Computed values

[r2SCAN+SOC] F2 Lu1 S2 Sc1 (Imma): hole effective mass (harmonic mean over directions) = 0.495 mₑ, enthalpy of mixing ΔH_mix from the P4/nmm end members ScSF and LuSF = 11.90 meV/atom
[r2SCAN+D4] Ca5 S3 Se1 Te1 (Cm): hole effective mass (harmonic mean over directions) = 0.521 mₑ
[rVV10] CBr3F3Ge (C2/m): hole effective mass (harmonic mean over directions) = 1.846 mₑ
[r2SCAN meta-GGA] Al2 In5 P7 (R3m): hole effective mass (harmonic mean over directions) = 0.249 mₑ
[optB86b-vdW] CH2ClI (Pna21): hole effective mass (harmonic mean over directions) = 2.720 mₑ
[WC] Al4 As7 B3 (Imm2): hole effective mass (harmonic mean over directions) = 0.219 mₑ
[r2SCAN+D3(BJ)] hydrogen bromide phase III, (001) in-plane biaxial strain of -1.2%: hole effective mass (harmonic mean over directions) = 1.182 mₑ, E_strain = 0.355 meV/atom, mean in-plane normal stress in the tension-positive convention = -0.148 GPa
[r2SCAN meta-GGA] Bi2 Ge2 Te5 (P1), P1-ordered, unlike-pair fraction 61% (remark: doubtful): hole effective mass (harmonic mean over directions) = 0.209 mₑ
[r2SCAN+SOC] As2 In3 P1 Te3 Zn3 (Cm): hole effective mass (harmonic mean over directions) = 0.162 mₑ, enthalpy of mixing ΔH_mix from the R3m end members ZnInAsTe and ZnInPTe = 0.018 meV/atom
[r2SCAN meta-GGA] Cd2 Ga1 Li1 S4 (I4̄), biaxially strained by +4.5% in the (001) plane, cell otherwise fixed: hole effective mass (harmonic mean over directions) = 0.601 mₑ, E_strain = 30.24 meV/atom, mean in-plane normal stress in the tension-positive convention = 4.450 GPa
[revTPSS] Ag3 F7 Ti1 (R3m) (remark: doubtful): hole effective mass (harmonic mean over directions) = 3.332 mₑ
[r2SCAN+D3(BJ)-ATM+SOC] C6Br6 (P21/c), +1.5% biaxial strain in the (100) plane, other dimensions held: hole effective mass (harmonic mean over directions) = 2.440 mₑ
[TASK] Ca4 Ge1 S5 (I4): hole effective mass (harmonic mean over directions) = 0.860 mₑ
[DFT-LDA] Li₂GeS₃ (lithium metathiogermanate) (Imm2): hole effective mass (harmonic mean over directions) = 1.027 mₑ
[r2SCAN meta-GGA] Ag1 F6 Na2 Tl1 (R3), at 5 GPa (remark: doubtful): hole effective mass (harmonic mean over directions) = 8.749 mₑ
[TASK] In1 K1 Nb1 Te4 Tl1 (I222) (remark: doubtful): hole effective mass (harmonic mean over directions) = 0.515 mₑ
[MS-PBEl] Pb3Zn2Se5 (R3m): hole effective mass (harmonic mean over directions) = 0.562 mₑ
[MS2] Al1 Bi1 H1 Rb1 (R3m) (remark: doubtful): hole effective mass (harmonic mean over directions) = 0.159 mₑ
[r2SCAN meta-GGA] In1 N2 Sc1 (P3̄m1), fixed GaScN₂ cell: hole effective mass (harmonic mean over directions) = 0.860 mₑ
[MVS] Al2 As1 B4 P3 Sb2 (Cm): hole effective mass (harmonic mean over directions) = 0.281 mₑ
[DFT (PBEsol)] CsRbPb2F6 (Pm) (remark: doubtful): hole effective mass (harmonic mean over directions) = 1.815 mₑ
[HSE06+D3] C₄H₆O₂ (Fdd2) (remark: doubtful): hole effective mass (harmonic mean over directions) = 4.789 mₑ
[r2SCAN+D3(BJ)] Hf1 I6 Li2 (R3̄): hole effective mass (harmonic mean over directions) = 0.709 mₑ
[r2SCAN meta-GGA] Ba1 Ga4 O7 (Pmn2₁), (001) in-plane biaxial strain of -0.5%: hole effective mass (harmonic mean over directions) = 2.538 mₑ, E_strain = 0.334 meV/atom, mean in-plane normal stress in the tension-positive convention = -0.508 GPa
[HSE06+D3(BJ)] As2 O1 Se2 (P2₁): hole effective mass (harmonic mean over directions) = 0.206 mₑ, G_VRH = 18.30 GPa, Hill-averaged Young's modulus = 43.91 GPa, highest Γ-point phonon frequency of the simulation cell = 768.2 cm⁻¹, Poisson's ratio ν_H in the Hill approximation = 0.199
[AM05] PbNb2O6 (C2/m): hole effective mass (harmonic mean over directions) = 0.725 mₑ, G_VRH = 42.54 GPa, Hill-averaged Young's modulus = 110.7 GPa, Poisson's ratio ν_H in the Hill approximation = 0.301, v_L (polycrystal) = 4.968 km/s [experiment: PbNb2O6 (Amm2): Young's modulus = 45 GPa (ceramic, approximate, longitudinal direction, ultrasonic frequency), longitudinal speed of sound = 2.75 km/s (ceramic, thickness direction of transducer element)]
[DFT (PBEsol)] SrS3 (Aea2), +2.4% biaxial strain in the (001) plane, other dimensions held: hole effective mass (harmonic mean over directions) = 0.683 mₑ, E_strain = 6.646 meV/atom, mean in-plane normal stress in the tension-positive convention = 1.761 GPa
[SG4] Mg1 S6 Se1 Zn6 (R3m), at 0.5 GPa: hole effective mass (harmonic mean over directions) = 0.420 mₑ
[TM] Mg2PbCl6 (P-31m), +1.5% biaxial strain in the (0001) plane (remark: doubtful): hole effective mass (harmonic mean over directions) = 1.285 mₑ
[r2SCAN meta-GGA] K1 Li2 S1 Sb1 Se3 (Cm): hole effective mass (harmonic mean over directions) = 1.301 mₑ, highest Γ-point phonon frequency of the simulation cell = 366.7 cm⁻¹, enthalpy of mixing ΔH_mix from the I4̄2m end members KLi₂SbSe₄ and KLi₂SbS₄ = 2.286 meV/atom
[r2SCAN+D3(BJ)-ATM] F5 Li1 O1 Rb2 Zr1 (I4mm) (remark: doubtful): hole effective mass (harmonic mean over directions) = 2.727 mₑ
[SOGGA] MgTa2S4 (Pnnm): hole effective mass (harmonic mean over directions) = 0.565 mₑ